Computed values

orthorhombic thallium fluoroberyllate (001) on tetragonal Sr₂ZnN₂(001); r²SCAN+rVV10; work of separation (WoS) 0.70 J/m2; shortest interatomic distance across the interface 2.40 Å; interfacial dipole energy 0.78 eV
TiMnCoGe (space group F4̄3m, no. 216), (110) slab, 8.1 Å film; PBEsol+DMFT; maximum dynamically screened moment of a d shell in the paramagnetic state 2.744 μB; highest instantaneous on-site magnetic moment of the d electrons 3.091 μB